Calculated properties

When SbAsTe3 (P-3m1) is calculated with optB86b-vdW, the volume is 30.8 Å³ per atom.
We ran GGA-PBEsol on NaCl-type rubidium hydride and found that its highest zone-centre vibration of the computed cell is 579.1 cm⁻¹, its Poisson's ratio (Hill average) is 0.206, its longitudinal speed of sound in a polycrystal is 2.990 km/s, its transverse speed of sound in a polycrystal is 1.819 km/s and its elastic Debye temperature is 201.9 K.
When MgRu2O6 (P42/mnm) is calculated with r²SCAN, the density is 5.60 g/cm³, the energy above competing phases is -67 meV/atom and the cohesive energy is 5.01 eV/atom.
When rock-salt strontium sulphide (Fm-3m) (+1% uniaxial strain along [001]) is calculated with MACE-MPA-0 (machine-learned potential), the energy relative to the unstrained cell is 0.842 meV/atom and the uniaxial stress, positive in tension is 0.946 GPa.
We ran r2SCAN with independent particles and HSE06's gap on Na2SnI4 (C2/m) (gap: HSE06, wavelength: 589, thickness: 500) and found that its spread of the onset of absorption between polarisations is 1.10 eV, its absorption coefficient at 589 nm is 0.00 per μm, its limiting solar efficiency of a film 500 nm thick is 15.3 % and its electronic permittivity by independent particles is 4.83.
When NaTi2O4 (Fd-3m) (double counting: fixed, kelvin: 600) is calculated with PBEsol+DMFT at 600 K with a fixed double counting, the magnetic ions' share of the states at the poorer edge of the gap by DMFT, taken as 0 if there is no gap or a wide band sets it is 0.0 %.
When tin monoselenide (SnSe) (P21/m) is calculated with vdW-DF-cx, the formation energy is -0.45 eV per atom. In the lab, SnSe (Pnma) shows a formation enthalpy of -88.6 kJ/mol, or -0.459 eV/atom.
We ran anisotropic Eliashberg theory in r2SCAN on Y2RhIr (Fm-3m) and found that its superconducting temperature by anisotropic Eliashberg theory in r2SCAN is 0.0 K.
When Rh2Ir7C (R3m) is calculated with r²SCAN, the energy above competing phases is 149 meV/atom and the states at Fermi level is 0.90 per eV per atom.
We ran r²SCAN on CrZnSbTe (R3m) (remark: the magnetic order is undecided) and found that its largest atomic moment is 3.31 μB, its magnetisation is 0.00 T, its size of the spin polarisation at Fermi level is 0.0 % and its lead of parallel spins over the best other order is -1 meV per magnetic atom.
When Ni2Te (P-3m1) (double counting: fixed, kelvin: 600) is calculated with PBEsol+DMFT at 600 K with a fixed double counting, paramagnetic, the paramagnet's gap by DMFT is 0.0 eV, the mass enhancement by DMFT is 1.5, the electronic heat capacity coefficient γ by DMFT, per formula unit is 6.7 mJ/(mol K²), the paramagnet's largest lasting local moment along one axis by DMFT is 0.1 μB and the largest instantaneous local moment along one axis by DMFT is 0.99 μB.
We ran Boltzmann equation in PET-MAD, on a structure that the potential relaxed and DFT didn't on PbSb2O6-type strontium metaantimonate (P-31m) (temperature: 300) and found that its mean lattice thermal conductivity at 300 K by the Boltzmann equation in a learned potential is 10.51 W/(m K), its lattice thermal conductivity in its best direction at 300 K by the Boltzmann equation in a learned potential is 13.34 W/(m K), its lattice thermal conductivity in its worst direction at 300 K by the Boltzmann equation in a learned potential is 4.85 W/(m K), its ratio of the best direction's lattice thermal conductivity to the worst's at 300 K by the Boltzmann equation in a learned potential is 2.75, its mean lattice thermal conductivity with one isotope of each element at 300 K by the Boltzmann equation in a learned potential is 10.57 W/(m K) and its mean width of the phonons, as a share of their frequency, at 300 K by the Boltzmann equation in a learned potential is 0.9 %.
When Co2NiBe3 (P-3m1) is calculated with r2SCAN, harmonic, the mean force constant of Ni by r2SCAN is 213 N/m.
We ran r²SCAN on CaRuRhP2 (P4/nmm) (remark: the magnetic order is undecided) and found that its largest atomic moment is 0.31 μB, its magnetisation is 0.06 T, its size of the spin polarisation at Fermi level is 29 % and its lead of parallel spins over the best other order is 0.4 meV per magnetic atom.
When Ca8Si19O40F12 (P1) is calculated with r²SCAN, the static dielectric constant is 5.2.
We ran r2SCAN+rVV10 on ScRhP (Pnma) and found that its computed band gap is 0.00 eV.